Simulation summary

[r2SCAN] BaCoIn4 (Pmma): Ba 5p orbital occupancy per atom = 5.9, occupied Ba 5p band center relative to the Fermi level = -13.82 eV, Co 3d orbital occupancy per atom = 8.0, occupied Co 3d band center relative to the Fermi level = -1.43 eV, In 5s orbital occupancy per atom = 1.2, occupied In 5s band center relative to the Fermi level = -5.21 eV
[r2SCAN] Ca2Pd2Bi (Immm): Pd 4d orbital occupancy per atom = 9.6, occupied Pd 4d band center relative to the Fermi level = -2.83 eV, Bi 6s orbital occupancy per atom = 1.8, occupied Bi 6s band center relative to the Fermi level = -11.29 eV, Bi 6p orbital occupancy per atom = 4.2, occupied Bi 6p band center relative to the Fermi level = -2.82 eV
[r2SCAN] Ni2Pt6Ga (C2/m): Ga 4p orbital occupancy per atom = 2.3, occupied Ga 4p band center relative to the Fermi level = -4.80 eV
[r²SCAN+rVV10] Cs6Au2ClF3 (C2/m): Cs 5p orbital occupancy per atom = 5.9, centroid of the occupied Cs 5p PDOS (E_VBM = 0) = -9.09 eV, Au 5d orbital occupancy per atom = 9.9, centroid of the occupied Au 5d PDOS (E_VBM = 0) = -2.68 eV, Cl 3p orbital occupancy per atom = 5.8, centroid of the occupied Cl 3p PDOS (E_VBM = 0) = -3.59 eV
[r2SCAN] Ni6GaTe2 (I4mm): Te 5s orbital occupancy per atom = 1.8, occupied Te 5s band center relative to the Fermi level = -12.54 eV, Te 5p orbital occupancy per atom = 4.3, occupied Te 5p band center relative to the Fermi level = -4.63 eV
[r2SCAN] BaAm2Si2S8 (Cc): S 3p orbital occupancy per atom = 4.7, centroid of the occupied S 3p PDOS (E_VBM = 0) = -2.26 eV
[r²SCAN+rVV10] BaAu2SnTe4 (I222): Ba 5p orbital occupancy per atom = 6.0, centroid of the occupied Ba 5p PDOS (E_VBM = 0) = -13.93 eV, Au 5d orbital occupancy per atom = 9.8, centroid of the occupied Au 5d PDOS (E_VBM = 0) = -3.65 eV, Sn 5s orbital occupancy per atom = 1.4, centroid of the occupied Sn 5s PDOS (E_VBM = 0) = -8.45 eV
[r²SCAN+rVV10] MnTaS4 (C2/m): Mn 3d orbital occupancy per atom = 5.3, occupied Mn 3d band center relative to the Fermi level = -3.75 eV, Ta 5d orbital occupancy per atom = 3.6, S 3p orbital occupancy per atom = 4.5, occupied S 3p band center relative to the Fermi level = -3.60 eV
[r²SCAN+U] Cs2CrIF6 (I4/mmm): F 2p orbital occupancy per atom = 5.6, centroid of the occupied F 2p PDOS (E_VBM = 0) = -3.80 eV
[r2SCAN] Ta2Mn2Ir2GaAl (P-4m2): Ta 5d orbital occupancy per atom = 3.9, centroid of the occupied Ta 5d PDOS (E_VBM = 0) = -3.66 eV, Mn 3d orbital occupancy per atom = 6.1, centroid of the occupied Mn 3d PDOS (E_VBM = 0) = -1.45 eV, Ir 5d orbital occupancy per atom = 7.9, centroid of the occupied Ir 5d PDOS (E_VBM = 0) = -4.21 eV
[r²SCAN+rVV10] Y6GeBi2Te3 (C2/m): Y 4d orbital occupancy per atom = 2.0, Ge 4s orbital occupancy per atom = 1.4, occupied Ge 4s band center relative to the Fermi level = -8.49 eV, Ge 4p orbital occupancy per atom = 3.3, occupied Ge 4p band center relative to the Fermi level = -2.07 eV, Bi 6s orbital occupancy per atom = 1.6
[r2SCAN] CaLaPuN3 (P2_1/m): La 5d orbital occupancy per atom = 1.5, centroid of the occupied La 5d PDOS (E_VBM = 0) = -2.28 eV, La 4f orbital occupancy per atom = 0.2, centroid of the occupied La 4f PDOS (E_VBM = 0) = -1.78 eV, Pu 6d orbital occupancy per atom = 1.7, centroid of the occupied Pu 6d PDOS (E_VBM = 0) = -2.80 eV
[r2SCAN] Ti3Mn4Ge4 (Immm): Ti 3d orbital occupancy per atom = 2.9, occupied Ti 3d band center relative to the Fermi level = -1.78 eV, Mn 3d orbital occupancy per atom = 5.8, occupied Mn 3d band center relative to the Fermi level = -2.52 eV, Ge 4s orbital occupancy per atom = 1.4, occupied Ge 4s band center relative to the Fermi level = -9.53 eV
[r2SCAN] cesium neodymium tetraphosphate (CsNdP4O12) (P2_1/c): O 2p orbital occupancy per atom = 5.0, centroid of the occupied O 2p PDOS (E_VBM = 0) = -2.58 eV
[r²SCAN+U] MgZnMnSiO6 (Cmce): Zn 3d orbital occupancy per atom = 9.9, centroid of the occupied Zn 3d PDOS (E_VBM = 0) = -4.34 eV, Mn 3d orbital occupancy per atom = 4.8, centroid of the occupied Mn 3d PDOS (E_VBM = 0) = -3.59 eV, Si 3p orbital occupancy per atom = 0.9, centroid of the occupied Si 3p PDOS (E_VBM = 0) = -4.59 eV
[r2SCAN] LaGe3 (R-3m): La 5d orbital occupancy per atom = 2.2, occupied La 5d band center relative to the Fermi level = -3.30 eV, La 4f orbital occupancy per atom = 0.2, occupied La 4f band center relative to the Fermi level = -1.40 eV, Ge 4s orbital occupancy per atom = 1.5, occupied Ge 4s band center relative to the Fermi level = -8.09 eV